Calculated properties

HgZnTe2 (Cm) was studied in r²SCAN+SOC (remark: The undoped crystal's own electrons and holes change the coefficient by 10 μV/K or more up to 10¹⁸ per cm³ at 600 K and up to 10¹⁹ at 900 K, and the second set's often at heavier doping and lower temperature too. Those values, of which some even have their sign reversed, hang on the gap, and on giving electrons and holes the same relaxation time. r2SCAN usually makes a gap too narrow. HSE06 gives these bands a gap of 0.72 eV), where its thermoelectric power of the undoped crystal at 300 K equals -419 uV/K, its thermoelectric power of the undoped crystal at 600 K equals -218 uV/K and its thermoelectric power of the undoped crystal at 900 K equals -148 uV/K.
gamma-GaSe (R3m) was studied in HSE06+SOC, where its thermoelectric power of the undoped crystal parallel to the a axis at 900 K equals -797 uV/K and its intrinsic Seebeck coefficient along the c axis at 900 K equals 530 uV/K.
Within r²SCAN+SOC, Sc2Te3 (Fddd) (remark: The undoped crystal's own electrons and holes change the coefficient by 10 μV/K or more up to 10¹⁹ per cm³ at 300 K, up to 10²⁰ at 600 K and up to 10²⁰ at 900 K, and the second set's often at heavier doping and lower temperature too. Those values, of which some even have their sign reversed, hang on the overlap, and on giving electrons and holes the same relaxation time. r2SCAN can close a real gap. HSE06 gives these bands a gap of 0.26 eV) is found to have an intrinsic Seebeck coefficient along the c axis at 300 K of -13 uV/K, an intrinsic Seebeck coefficient along the c axis at 600 K of -8 uV/K and an intrinsic Seebeck coefficient along the c axis at 900 K of -5 uV/K.
Within HSE06+SOC, LiAs (P21/c) is found to have a thermoelectric power of the undoped crystal at 600 K of 125 uV/K and a thermoelectric power of the undoped crystal at 900 K of 116 uV/K.
AgZnInTe3 (Cm) was studied in r²SCAN+SOC (remark: The undoped crystal's own electrons and holes change the coefficient by 10 μV/K or more up to 10¹⁸ per cm³ at 600 K and up to 10¹⁹ at 900 K, and the second set's often at heavier doping and lower temperature too. Those values hang on the gap, and on giving electrons and holes the same relaxation time. r2SCAN usually makes a gap too narrow. HSE06 gives these bands a gap of 0.87 eV), where its thermopower S (undoped, best-conducting direction, 300 K) equals -155 uV/K, its thermopower S (undoped, best-conducting direction, 600 K) equals -79 uV/K, its thermopower S (undoped, best-conducting direction, 900 K) equals -48 uV/K, its intrinsic S at T = 300 K along the principal axis with the second-largest σ equals -644 uV/K, its intrinsic S at T = 600 K along the principal axis with the second-largest σ equals -342 uV/K and its intrinsic S at T = 900 K along the principal axis with the second-largest σ equals -245 uV/K.
Ba6Ge2NF (P21/c) was studied in r²SCAN+SOC (remark: The undoped crystal's own electrons and holes change the coefficient by 10 μV/K or more up to 10¹⁸ per cm³ at 600 K and up to 10¹⁹ at 900 K, and the second set's often at heavier doping and lower temperature too. Those values hang on the gap, and on giving electrons and holes the same relaxation time. r2SCAN usually makes a gap too narrow. HSE06 gives these bands a gap of 0.78 eV), where its thermopower S (undoped, best-conducting direction, 300 K) equals -353 uV/K, its thermopower S (undoped, best-conducting direction, 600 K) equals -152 uV/K, its thermopower S (undoped, best-conducting direction, 900 K) equals -72 uV/K, its intrinsic S at T = 300 K along the principal axis with the second-largest σ equals -331 uV/K, its intrinsic S at T = 600 K along the principal axis with the second-largest σ equals -157 uV/K and its intrinsic S at T = 900 K along the principal axis with the second-largest σ equals -118 uV/K.
AgBi2Se3Cl (P2_1/m) was studied in HSE06+SOC, where its thermopower S (undoped, best-conducting direction, 600 K) equals -232 uV/K, its thermopower S (undoped, best-conducting direction, 900 K) equals -125 uV/K, its intrinsic S at T = 600 K along the principal axis with the second-largest σ equals 239 uV/K, its intrinsic S at T = 900 K along the principal axis with the second-largest σ equals 200 uV/K, its intrinsic Seebeck coefficient along the least conductive principal axis at 600 K equals 191 uV/K and its intrinsic Seebeck coefficient along the least conductive principal axis at 900 K equals 218 uV/K.
Li2PtH2 (Immm) was studied in HSE06+SOC, where its thermoelectric power of the undoped crystal parallel to the a axis at 300 K equals 15 uV/K, its thermoelectric power of the undoped crystal parallel to the a axis at 600 K equals 30 uV/K, its thermoelectric power of the undoped crystal parallel to the a axis at 900 K equals 41 uV/K, its Seebeck tensor component S_bb at 300 K without doping equals -5 uV/K, its Seebeck tensor component S_bb at 600 K without doping equals -9 uV/K and its Seebeck tensor component S_bb at 900 K without doping equals -14 uV/K.
ScSnSe3 (Cmc21) was studied in r²SCAN+SOC (remark: The undoped crystal's own electrons and holes change the coefficient by 10 μV/K or more up to 10²¹ per cm³ at 300 K, up to 10²¹ at 600 K and up to 10²¹ at 900 K, and the second set's often at heavier doping and lower temperature too. Those values, of which some even have their sign reversed, hang on the overlap, and on giving electrons and holes the same relaxation time. r2SCAN can close a real gap. HSE06 gives these bands no gap), where its intrinsic Seebeck coefficient along the c axis at 300 K equals 1 uV/K, its intrinsic Seebeck coefficient along the c axis at 600 K equals 1 uV/K and its intrinsic Seebeck coefficient along the c axis at 900 K equals 0 uV/K.
Within r²SCAN+SOC, Rb2TeSe4 (C2/m) (remark: The undoped crystal's own electrons and holes change the coefficient by 10 μV/K or more up to 10¹⁸ per cm³ at 900 K, and the second set's often at heavier doping and lower temperature too. Those values hang on the gap, and on giving electrons and holes the same relaxation time. r2SCAN usually makes a gap too narrow. HSE06 gives these bands a gap of 1.62 eV) is found to have a thermopower S (undoped, best-conducting direction, 600 K) of -785 uV/K, a thermopower S (undoped, best-conducting direction, 900 K) of -598 uV/K, an intrinsic S at T = 600 K along the principal axis with the second-largest σ of 839 uV/K, an intrinsic S at T = 900 K along the principal axis with the second-largest σ of 567 uV/K, an intrinsic Seebeck coefficient along the least conductive principal axis at 600 K of 372 uV/K and an intrinsic Seebeck coefficient along the least conductive principal axis at 900 K of 240 uV/K.
Ca3BiAs (Pmmn) was studied in r²SCAN+SOC (remark: The undoped crystal's own electrons and holes change the coefficient by 10 μV/K or more up to 10¹⁹ per cm³ at 900 K, and the second set's often at heavier doping and lower temperature too. Those values, of which some even have their sign reversed, hang on the gap, and on giving electrons and holes the same relaxation time. r2SCAN usually makes a gap too narrow. HSE06 gives these bands a gap of 0.90 eV), where its thermoelectric power of the undoped crystal parallel to the a axis at 600 K equals -53 uV/K, its thermoelectric power of the undoped crystal parallel to the a axis at 900 K equals -54 uV/K, its Seebeck tensor component S_bb at 600 K without doping equals 502 uV/K, its Seebeck tensor component S_bb at 900 K without doping equals 342 uV/K, its intrinsic Seebeck coefficient along the c axis at 600 K equals -878 uV/K and its intrinsic Seebeck coefficient along the c axis at 900 K equals -650 uV/K.
AgCd2InS4 (I-42m) was studied in r²SCAN+SOC (remark: The undoped crystal's own electrons and holes change the coefficient by 10 μV/K or more up to 10¹⁸ per cm³ at 900 K, and the second set's often at heavier doping and lower temperature too. Those values hang on the gap, and on giving electrons and holes the same relaxation time. r2SCAN usually makes a gap too narrow. HSE06 gives these bands a gap of 1.77 eV), where its thermoelectric power of the undoped crystal parallel to the a axis at 600 K equals -715 uV/K, its thermoelectric power of the undoped crystal parallel to the a axis at 900 K equals -476 uV/K, its intrinsic Seebeck coefficient along the c axis at 600 K equals -706 uV/K and its intrinsic Seebeck coefficient along the c axis at 900 K equals -480 uV/K.
BaAgVS4 (P2_1/m) was studied in r²SCAN+SOC (remark: The undoped crystal's own electrons and holes change the coefficient by 10 μV/K or more up to 10¹⁸ per cm³ at 900 K, and the second set's often at heavier doping and lower temperature too. Those values hang on the gap, and on giving electrons and holes the same relaxation time. r2SCAN usually makes a gap too narrow), where its thermopower S (undoped, best-conducting direction, 600 K) equals 312 uV/K, its thermopower S (undoped, best-conducting direction, 900 K) equals 195 uV/K and its intrinsic S at T = 900 K along the principal axis with the second-largest σ equals 177 uV/K.
Ba2Zn2Sb2O (P6_3/mmc) was studied in HSE06+SOC, where its thermoelectric power of the undoped crystal at 600 K equals -42 uV/K and its thermoelectric power of the undoped crystal at 900 K equals -95 uV/K.
Sr2SnTe3 (Immm) was studied in HSE06+SOC, where its thermoelectric power of the undoped crystal parallel to the a axis at 900 K equals -336 uV/K, its Seebeck tensor component S_bb at 900 K without doping equals -403 uV/K and its intrinsic Seebeck coefficient along the c axis at 900 K equals 616 uV/K.
diindium pentatelluride(I) (Cc) was studied in r²SCAN+SOC (remark: The undoped crystal's own electrons and holes change the coefficient by 10 μV/K or more up to 10¹⁸ per cm³ at 900 K, and the second set's often at heavier doping and lower temperature too. Those values hang on the gap, and on giving electrons and holes the same relaxation time. r2SCAN usually makes a gap too narrow. HSE06 gives these bands a gap of 1.22 eV), where its thermopower S (undoped, best-conducting direction, 600 K) equals -307 uV/K, its thermopower S (undoped, best-conducting direction, 900 K) equals -238 uV/K, its intrinsic Seebeck coefficient along the least conductive principal axis at 600 K equals -245 uV/K and its intrinsic Seebeck coefficient along the least conductive principal axis at 900 K equals -230 uV/K.